Computed values

| Crystal | Space group | Case | Functional | Longest distance from Te to its first shell of neighbours [Å] | Strain normal to the (010) plane [%] |
|---|---|---|---|---|---|
| As1 Ge1 La4 Te2 | No. 10 | (010) plane strained biaxially by +0.5% | DFT-r2SCAN | 3.342 | -0.350 |